Calculated properties

crystal & space group & functional & remark & zone-center TO phonon frequency [cm^-1] & experimental value \\
\hline
Nd2Zr2O7 & Fd-3m & r²SCANh & the highest polar mode's & 505 & - \\
Ca(OH)2 & P-3m1 & r²SCAN+rVV10 & the highest polar mode's & 3760 & - \\
orthorhombic Sb$_{2}$Se$_{3}$ & - & r²SCAN+D4 & the highest polar mode's & 232 & - \\
zinc-blende InP & F-43m & LAK & - & 291 & zone-centre TO phonon = 303.9 cm⁻¹ \\